formula	space group	system	theory	remark	result	experiment
bismuth palladium oxide Bi2Pd3O8	C2/m, monoclinic	-	r²SCAN	-	hole effective mass along a direction 21° from [101] 0.61 mₑ; hole effective mass along a direction 18° from [10−1] 1.5 mₑ; hole mass along the b-axis 3.9 mₑ	-
cesium strontium plutonium oxide Cs2Sr2PuO6	C2/m, monoclinic	-	r²SCAN	-	on-site magnetic moment m_Pu 2.10 μ_B	-
YGa12 intermetallic	Fm-3m, cubic	-	r²SCAN	-	density of states within about 0.4 eV of the Fermi energy 0.174 states/eV per atom; Hill shear modulus 25.00 GPa; Young's modulus E in the Hill approximation 65.80 GPa; C11 74.90 GPa; C12 51.98 GPa; C44 41.84 GPa	-
zirconium cobalt phosphide Zr4CoP	P4/mcc, tetragonal	(100) surface, terminated by P over Zr	r²SCAN	-	work function Φ 4.50 eV	-
Mg3Zn4Ga2 intermetallic	C2/m, monoclinic	-	r²SCAN	-	average QTAIM atomic volume of Mg 6.4 Å³; average QTAIM atomic volume of Zn 21.4 Å³; average QTAIM atomic volume of Ga 24.6 Å³	-
Sc6IrSn2 intermetallic	P-62m, hexagonal	-	r²SCAN	-	nearest-neighbour Sc–Ir distance 2.69 Å; nearest-neighbour Sc–Sn distance 3.03 Å	-
calcium nickel iridium oxide Ca2NiIrO6	P21/c, monoclinic	-	r2SCAN+U	-	magnitude of ms(Ni) with SOC 1.66 μ_B; magnitude of ms(Ir) with SOC 1.04 μ_B; magnitude of ms(O) with SOC 0.17 μ_B	-
Ti2Ni5Pt intermetallic	Pbam, orthorhombic	-	r²SCAN	-	mean atomic volume 12.1 A^3/atom	-
AlAsBiO6	P-31c, trigonal	electrons as charge carriers	HSE06+SOC	-	S at carrier concentration 1e+18 cm⁻³ and T = 900 K 9 uV/K; S at carrier concentration 1e+19 cm⁻³ and T = 900 K 9 uV/K; S at carrier concentration 1e+20 cm⁻³ and T = 900 K 8 uV/K; S at carrier concentration 1e+21 cm⁻³ and T = 900 K 1 uV/K	-
calcium zirconium nitride CaZrN2	R-3m, rhombohedral	-	AMSET without the carriers' screening of phonons (r2SCAN's bands fitted to HSE06's, with spin-orbit coupling)	-	AMSET-calculated hole mobility μh at 600 K 23 cm² V⁻¹ s⁻¹; AMSET power factor S²σ at optimal hole doping at 600 K 7.0 μW/(cm K²); AMSET-predicted Seebeck coefficient α at nh = 10¹⁹ cm⁻³ and T = 600 K 320 uV/K; p-type zT_max at 600 K for an assumed κ_lat 0.32; hole mobility μh at 600 K along the second-highest-mobility axis (AMSET) 28 cm² V⁻¹ s⁻¹; hole POP scattering rate at 600 K (undoped crystal) 132.2 per ps	-
CoCu2Al intermetallic	-	slab cut parallel to the (11-20) plane, approx. thickness 8 Å, Ti instead of the outermost Al	PBEsol	-	density of states within about 0.2 eV of the Fermi energy 0.713 states/eV per atom; spin polarization around the Fermi energy -31.57 %; maximum spin magnetic moment on a single atom 0.969 μ_B	-
La2Pd5Ga5 intermetallic	Pmmm, orthorhombic	-	r²SCAN	-	real dielectric function ε1(633 nm) -3.3; imaginary part of the relative permittivity at 633 nm 12	-
zincblende cadmium telluride	-	S hopping between interstitial positions, q = 0	r²SCAN	The final single points moved r2SCAN's barrier by +0.14 eV, so it depends on the k-points, or on which electronic state a run finds; this method missed its lab check	barrier to long-range migration in 3D 0.37 eV	-
Y2NiPdAl4	Amm2	-	r²SCAN	-	density of states at the Fermi energy 0.38 per eV per atom	-
Cu2MgSnSe4	P-42m	-	r²SCAN	-	solar absorptance at zero transmittance 74 %; visible light transmission (VLT) through a 10 nm film 67 %; width of the hyperbolic region 0.00 eV; average imaginary part of the interband relative permittivity (800–2500 nm) 5.3	-
MgAg6Zn12 intermetallic	R-3m, rhombohedral	-	r²SCAN	-	unscreened free-carrier plasma energy ħω_p 6.07 eV; smallest principal value of unscreened ħω_p 5.33 eV; lowest plasmon energy ħω_pl 10.55 eV; plasmonic quality factor −ε1/ε2 at 633 nm 0.41; solar absorptance at zero transmittance 27 %; visible light transmission (VLT) through a 10 nm film 12 %	-
W8Fe intermetallic	I4/mmm, tetragonal	-	r²SCAN	-	rigidity modulus 145 GPa; Young modulus 373 GPa; Poisson ratio (ν) 0.29; D_calc 18.1 g cm⁻³; bulk modulus (K) 296 GPa; AU 0.00	-
TaNb2 intermetallic	Cmcm, orthorhombic	-	HSE06	-	mean atomic volume 17.9 A^3/atom	-
As4CdSi2Zn	I-4, tetragonal	-	r²SCAN	-	max. EO coefficient rij 3.68 pm/V; maximum electro-optic figure of merit n³r 140 pm/V; maximum n³r/ε with ε along the applied field 10.5 pm/V	-
barium silver phosphide Ba2AgP	R3m, rhombohedral	-	r2SCAN+rVV10	-	CBM effective mass 0.46 mₑ	-
Al3CuSi2Y3	P-62m, hexagonal	-	PBEsol	without LO-TO splitting	highest optical phonon frequency at Γ 312 1/cm	-
UMn4Al8	I4/mmm	-	r²SCAN	-	interband contribution to ε2 at 0.5 eV 70; interband contribution to ε2 at 0.75 eV 54; interband contribution to ε2 at 1 eV 40; interband contribution to ε2 at 1.25 eV 29; interband contribution to ε2 at 1.5 eV 22; interband contribution to ε2 at 2 eV 18	-
strontium iridium germanide Sr2Ir2Ge	C2/c, monoclinic	-	Meep, on r2SCAN	-	dense-line contrast of the mask 96.6 %; mask-induced best-focus difference between two pitches 7.5 nm	-
thallium selenoiodide	P4/mnc, tetragonal	-	HSE06+D3	-	calculated bandgap 1.78 eV	band gap = 1.86 eV (tetragonal, direct)
yttrium scandate	P63/mmc, hexagonal	-	r²SCAN	-	average QTAIM atomic volume of Y 12.4 Å³; average QTAIM atomic volume of Sc 9.2 Å³; average QTAIM atomic volume of O 15.3 Å³	-
cubic CsHgF3 (110)/cubic GaN (110) stack	-	-	r2SCAN+rVV10	-	work per unit area to separate the interface into two free surfaces 2.04 J m⁻²; shortest distance across the interface 1.87 Å; interface dipole Δ -0.77 eV	-
W2MoTe2Se4	P3m1	-	r2SCAN+rVV10	-	5d orbital population per W atom (occupied states) 5.1; normalized first moment of the occupied W 5d projected density of states about the VBM -2.91 eV; 4d orbital population per Mo atom (occupied states) 5.2; normalized first moment of the occupied Mo 4d projected density of states about the VBM -3.29 eV; 5s orbital population per Te atom (occupied states) 1.8; normalized first moment of the occupied Te 5s projected density of states about the VBM -11.37 eV	-
iridium cobalt germanide IrCoGe4	P4/mmm, tetragonal	(101) surface, d_slab = 13.3 Å	HSE06	-	density of states within about 0.2 eV of the Fermi energy 0.320 states/eV per atom	-
Ge7Si25	P1	Al on Ge's site, site 1a at 1.0 0.99 0.25, in the growth that favours it most	r2SCAN with HSE06 band edges	-	midgap formation energy 0.51 eV	-
ScAlCO	P63mc	-	r²SCAN	-	max. EO coefficient rij 7.05 pm/V; maximum electro-optic figure of merit n³r 94.6 pm/V; maximum n³r/ε with ε along the applied field 7.13 pm/V	-
non-crystalline 46.5SnO2–17In2O3–27.7SiO2–8.8Ga2O3 (mol%)	-	-	r2SCAN+rVV10	a learned potential made the glass	harmonic cV at 500 K 0.507 J/(g K); harmonic cV at 600 K 0.527 J/(g K)	-
C9H7NO4Zn	C2/c	Cl on O's site, site 8f at 0.06 0.1 0.57, in equilibrium with the phases into which the crystal would decompose	r2SCAN+rVV10 with HSE06 band edges	further charges may be stable	midgap formation energy 2.69 eV	-